DFT results

SnSi₅ (I-4m2)
functional: GFN1-xTB (tight binding)
volume: 23.4 A^3/atom